Sc4IrPd2 (space group R-3m, rhombohedral); DFT-r2SCAN; reflectance (450 nm): 39 %; reflectance (550 nm): 45 %; reflectance (633 nm): 50 %; reflectance (650 nm): 50 %
ZnMnFe4O8 (space group F-43m, cubic); r2SCAN+U; site moments (Mn): -3.92 μB; site moments (Fe): 4.00 μB
ordered MnI1.5Br1.5 (space group Pm, monoclinic); r2SCAN+U+rVV10; formation energy: -0.68 eV per atom
Cs3NiF7(210) (space group P4/mbm, tetragonal), outermost layer Cs, subsurface CsF (out of CsNiF), F and 2 F, from the bulk band edges; DFT-HSE06; surface electron affinity: 4.15 eV
Co8Ga (space group I4/mmm, tetragonal); DFT-r2SCAN; site moments (Ga): -0.06 μB
YZn3Cu2 (space group Cmmm, orthorhombic); DFT-r2SCAN; density: 7.263 g/cm³; mean distance to the nearest neighbour: 2.594 Å; lattice constant a: 5.096 Å; lattice constant b: 9.021 Å; lattice constant c: 4.099 Å; mean distance from the Cu site to its 8 nearest neighbours: 2.539 Å
La6BiSb2As3 (space group C2/m, monoclinic); r2SCAN+rVV10; bulk modulus: 63 GPa
a-Sb29Ge26Te24Se21; r2SCAN+rVV10 (remark: a learned potential made the glass; this method failed its lab check; its conductivities tend to be low); Allen-Feldman thermal conductivity at 300 K: 0.163 W/(m K); thermal diffusivity at 300 K: 0.125 mm²/s
A15 V3Au, Ti_{Au} defect, 1-in-8 replacement; PBEsol+DMFT; largest lasting moment of a d shell in the paramagnet: 0.551 μB; largest instantaneous moment of a d shell: 1.995 μB
Li13P4N10Br3 (space group Fm-3m); DFT-r2SCAN (remark: has imaginary modes; without LO-TO splitting); highest zone-center phonon: 1162 cm⁻¹
La4PTe3 (space group I4/mmm, tetragonal); r2SCAN+rVV10; shear modulus: 31.5 GPa; Young's modulus: 81.0 GPa; Poisson ratio: 0.29; density: 6.23 g/cm³; hydrostatic bulk modulus: 63.1 GPa; universal anisotropy index: 2.8
diaspore (AlO(OH)) (space group Pnma, orthorhombic), for T = 600 K; DFT-r2SCAN; median speed (heat carriers along the worst direction): 3.8 km/s; median lifetime (heat carriers along the worst direction): 2.8 ps
Tl2Cu5Cm3S8 (space group Cm, monoclinic); DFT-r2SCAN; calculated band gap with spin-orbit coupling: 1.38 eV
PdSn2 (space group I41/acd); DFT-r2SCAN; reflectance (450 nm): 66 %; reflectance (550 nm): 66 %; reflectance (633 nm): 63 %; reflectance (650 nm): 63 %
BaEr2Si3O10 (space group P21/m); DFT-r2SCAN; bulk modulus: 106 GPa
Co3Ni3Cu10 (space group Cmmm, orthorhombic); DFT-PBEsol; formation energy: 0.13 eV per atom
Y4AlGe8 (space group Pmm2, orthorhombic); DFT-r2SCAN; states at the Fermi level: 0.27 per eV per atom
ordered Mg0.25Hg0.75S (space group R3m, rhombohedral); DFT-HSE06; calculated smallest direct gap: 0.971 eV
TmRuGa3 (space group Pm-3m, cubic); DFT-r2SCAN; shear modulus: 65.6 GPa; Young's modulus: 168 GPa; Poisson ratio: 0.28; density: 9.41 g/cm³; hydrostatic bulk modulus: 126 GPa; universal anisotropy index: 0.64
Pb2Cd2SnSe5 (space group P-1, triclinic), under 3 GPa pressure; DFT-HSE06; calculated band gap: 0.76 eV
Sr2Au3In4Ga (space group P-4m2, tetragonal); DFT-r2SCAN; density: 8.64 g/cm³
Hf(SeO3)2 (space group P21/c), (10-2) surface, ending in O over O and O; DFT-r2SCAN; outer atoms move out from slab middle (O): -0.01 Å
V2PtN (space group P63/mmc, hexagonal); DFT-r2SCAN; colour CIELAB (L*): 86; colour CIELAB (a*): -4; colour CIELAB (b*): 9; colour CIELAB (C*): 10
Nb4InGaC2 (space group P-6m2, hexagonal); WC (remark: doubtful: it includes the strain energy of another functional's geometry); formation energy: -0.56 eV per atom